Calculated properties

| formula | space group | theory | atomic volume [Å^3/atom] |
|---|---|---|---|
| cubic PdSiSe | P2₁3, cubic | r2SCAN+rVV10 | 17.6 |